r2SCAN meta-GGA predicts that ScMgFe4 (F-43m, no. 216) has a volume of 14.7 Å³/atom.
r2SCAN+SOC predicts that TiMoSi (Fmmm, no. 69) has a formation energy of -0.58 eV/atom.